Compound & Space group & Case & Theory & Remark & Result & experimental value \\
\hline
NaSrFeH6 & F-43m & - & r2SCAN & - & crystal density 2.94 g/cm³; formation energy with respect to competing phases 29 meV per atom; cohesive energy Ec 2.75 eV/atom & - \\
ScF3 & Pm-3m & - & r2SCAN & - & crystal density 2.57 g/cm³; formation energy with respect to competing phases -4213 meV per atom & density 2.53 g/cm³ (293 K) \\
PuFeH8 & Fm-3m, cubic & - & r2SCAN & - & largest atom-resolved magnetic moment 4.89 μB; saturation magnetization 0.00 T; magnitude of the spin polarisation P at the Fermi energy 0.0 %; ferromagnetic stabilization energy relative to the lowest competing magnetic order -30 meV per magnetic atom & - \\
Mg5Cd & P-62m, hexagonal & - & PBE & doubtful: it includes the strain energy of another functional's geometry & ΔH_mix from the P63/mmc end members Cd and Mg -44.65 meV per atom & - \\
Mn3Co4Rh2Ge3 & P-3m1 & - & r2SCAN & - & largest atom-resolved magnetic moment 3.40 μB; saturation magnetization 1.19 T; magnitude of the spin polarisation P at the Fermi energy 69 %; ferromagnetic stabilization energy relative to the lowest competing magnetic order 65 meV per magnetic atom & - \\
AuIn2Sn & P-6m2, hexagonal & - & PBE & - & volume 25.7 Å³ per atom & - \\
YTeI & Pmmn, orthorhombic & gap: HSE06, wavelength: 589, thickness: 500 & r2SCAN with independent particles and HSE06's gap & - & IPA optical dielectric constant 6.11 & - \\
zinc-blende aluminum monophosphide & F-43m, cubic & +2.4% [001] uniaxial strain & GFN1-xTB (tight binding) & - & E_strain 2.646 meV per atom; uniaxial stress σ (positive in tension) 1.666 GPa & - \\